First-principles data

Task: estimate the r2SCAN+rVV10 result for Ni(111) on a PbWO<sub>4</sub>(101) substrate (remark: this method failed a lab check: a work of adhesion's change between two substrates).
Answer: work of separation W<sub>sep</sub> 0.780 J/m2, adhesion energy W<sub>ad</sub> (capped at twice the metal's surface energy) 0.779 J/m2 and contact angle θ 133 degrees